formula; symmetry; method; unit-cell volume [Å³]; number of formula units Z
Tl7InS4; P3m1; HSE; 384.8; 1